DFT results

r2SCAN run on LaRh3Bi [Imma] finished: real permittivity ε′ at 633 nm = -4.7, imaginary relative permittivity (2nk) at 633 nm = 22
HSE06 with spin-orbit coupling, on the junction's k-mesh run on CsMgZnBiSe [C2221], donors: 10, acceptors: 10, bias: 0.3 finished: calculated band gap of the junction material with spin-orbit coupling = 1.31 eV